{"compound": "Zn2Y2Cu2As3P", "space_group": "Cm", "method": "GAM", "volume of the conventional unit cell [Å³]": 398.3, "number of atoms in the cell": 20}
{"compound": "Sr3Ir2O9", "space_group": "#167", "method": "r2SCAN meta-GGA", "volume of the conventional unit cell (hexagonal axes) [Å³]": 1093, "number of formula units Z": 6}
{"compound": "PuHfF7", "space_group": "#4", "method": "r2SCAN+U", "volume of the conventional unit cell [Å³]": 301.9, "number of atoms in the cell": 18, "volume per atom [Å³]": 16.77}
{"compound": "C8H18N2S4", "space_group": "C2/m", "method": "r2SCAN+D3(BJ)", "volume of the conventional unit cell [Å³]": 685.1, "number of atoms in the cell": 64}
{"compound": "ordered W0.1Mo0.9", "space_group": "#123", "method": "r2SCAN meta-GGA", "volume of the conventional unit cell (10 atoms) [Å³]": 156.6}
{"compound": "La3Ag3AuSn4", "space_group": "#8", "method": "PET-MAD-S 1.6 (machine-learned potential)", "volume of the conventional unit cell (Z = 2) [Å³]": 555.9, "volume per atom [Å³]": 25.27}
{"compound": "Nb2CrMn3Ir6", "space_group": "C2/m", "method": "r2SCAN meta-GGA", "remark": "doubtful: it relaxed to a cell whose proportions differ from the given one's by over 8%", "volume of the conventional unit cell (24 atoms) [Å³]": 353.4}
{"compound": "BaNiZn", "space_group": "P-6m2", "method": "r2SCAN meta-GGA", "volume of the conventional unit cell (Z = 1) [Å³]": 73.93}
{"compound": "Nb2Rh2GaBi", "space_group": "#122", "method": "r2SCAN meta-GGA", "volume of the conventional unit cell [Å³]": 459.8, "number of formula units Z": 4}
{"compound": "KCuMn3S4", "space_group": "#46", "method": "DFT (PBE)", "volume of the conventional unit cell [Å³]": 844.9, "number of formula units Z": 4}
{"compound": "VMn2Si", "space_group": "Fm-3m", "method": "DFT-LDA", "remark": "doubtful", "volume of the conventional unit cell [Å³]": 171.9, "number of formula units Z": 4, "volume per atom [Å³]": 10.74}
{"compound": "rocksalt AgBr", "method": "r2SCAN meta-GGA", "volume of the conventional unit cell (Z = 4) [Å³]": 193.6}
{"compound": "RbMgAs", "space_group": "#129", "method": "r2SCAN meta-GGA", "volume of the conventional unit cell [Å³]": 172.1, "number of formula units Z": 2}
{"compound": "CuMgZnF6", "space_group": "P42nm", "method": "r2SCAN+U", "volume of the conventional unit cell [Å³]": 201.1, "number of formula units Z": 2}
{"compound": "W2Tc2O13", "space_group": "#2", "method": "r2SCAN+rVV10", "volume of the conventional unit cell (34 atoms) [Å³]": 423.3}
{"compound": "RaIrPtO6", "space_group": "#149", "method": "r2SCAN meta-GGA", "remark": "doubtful", "volume of the conventional unit cell [Å³]": 144.0, "number of atoms in the cell": 9, "volume per atom [Å³]": 16.00}
{"compound": "ordered Ge0.8Si0.2", "space_group": "#139", "method": "HISS", "volume of the conventional unit cell [Å³]": 185.7, "number of atoms in the cell": 10}
{"compound": "Th4Pd10In21", "space_group": "#12", "method": "r2SCAN meta-GGA", "volume of the conventional unit cell [Å³]": 1504, "number of atoms in the cell": 70, "volume per atom [Å³]": 21.49}
{"compound": "AgPtCuAl", "space_group": "#47", "method": "vdW-DF-cx", "volume of the conventional unit cell (Z = 1) [Å³]": 57.86}
{"compound": "Pt4Ni4Ga", "space_group": "#139", "method": "HSE06 hybrid DFT", "volume of the conventional unit cell [Å³]": 242.0, "number of formula units Z": 2, "volume per atom [Å³]": 13.44}
{"compound": "CaSrPb2O6", "space_group": "#123", "method": "SevenNet-l3i5 (machine-learned potential)", "volume of the conventional unit cell [Å³]": 155.9, "number of formula units Z": 1}
{"compound": "TaN", "space_group": "P63/mmc", "method": "RPBE", "volume of the conventional unit cell (4 atoms) [Å³]": 44.32}
{"compound": "CaBiBr2", "space_group": "#166", "method": "r2SCAN+rVV10", "volume of the conventional unit cell (hexagonal axes) [Å³]": 829.0, "number of atoms in the cell": 24}
{"compound": "Tl2RuCl2Br4", "space_group": "C2/m", "method": "DFT (PBEsol)", "volume of the conventional unit cell (18 atoms) [Å³]": 485.2}